Computed values

According to PBEsol, VCr2GaO6 (R3) (remark: not the ground state) has a net magnetic moment of 8.0 μB per formula unit.

At the r²SCANh level, Sr3TeO6 (P21/c) shows a net magnetic moment per f.u. of 0.00 Bohr magnetons.

According to TM, Cs2PuBr6 (P-3m1) (remark: another spin order may be lower) has a magnetic moment of 4.00 μB per formula unit.

According to r2SCAN, Lu3O4F (C2/c) has a net moment of 0.00 μB/formula unit.

At the r²SCAN+rVV10 level, SiNBr (Pca2_1) shows a total magnetic moment of 0.00 μB per formula unit.

At the r2SCAN level, NaLiSO4 (lithium sodium sulfate) (Pnma) shows a magnetic moment of 0.00 μB/formula unit.

At the r2SCAN level, VO(SO4) (P21/c) shows a net magnetic moment of 1.00 μB/formula unit.

At the r²SCAN+rVV10 level, antiperovskite Ce3AlN (Pm-3m) shows a magnetic moment per formula unit of 2.51 μB.